Crystal	Space group	Case	Theory	G0W0 quasiparticle energy of the lowest unoccupied d level measured from E<sub>C</sub> (r2SCAN start) [eV]
LiLa2FeO6	R-3	start: r²SCAN	spin-polarised G₀W₀@r2SCAN	0.00